| Compound | Symmetry | Theory | Remark | Formation energy from the elements [eV atom⁻¹] |
|---|---|---|---|---|
| Mg3Nb2S8 | C2/m | DFT (PBEsol) | - | -1.0 |
| Hf4TiN5 | I4/m | r2SCAN meta-GGA | - | -1.9 |
| La2Pt3Zn3 | Amm2 | MACE-MPA-0 (machine-learned potential) | - | -0.7 |
| Pd5Al3 | Cmmm | r2SCAN+rVV10 | doubtful: it includes the strain energy of another functional's geometry | -0.8 |
| Cd2HgS2Se | Cmc21 | DFT-LDA | - | -0.6 |
| Ag8BrCl | P4/nmm | rev-vdW-DF2 | - | -0.1 |
| Ba4Ag2Mn2O2(AsO3)(AsO4)3 | P1 | r2SCAN+U | - | -2.1 |
| Ca3Al2P4 | C2/c | r2SCAN+rVV10 | - | -1.2 |
| CaPb2WO6 | C2/m | MS-PBEl | - | -1.9 |
| AgCuCdGeS4 | I-4 | PET-MAD-S 1.6 (machine-learned potential) | - | -0.5 |
| RuCuZn | P4/nmm | r2SCAN meta-GGA | - | -0.1 |
| TaNbV4 | F-43m | r2SCAN meta-GGA | - | -0.1 |
| YbSb2S4 | Pnma | r2SCAN meta-GGA | - | -0.9 |
| CsSn2Br5 | I4/mcm | r2SCAN+rVV10 | - | -1.2 |
| CuSnSbS4 | P4122 | r2SCAN+rVV10 | - | -0.4 |
| V2CrPd | P4/mmm | r2SCAN meta-GGA | - | -0.1 |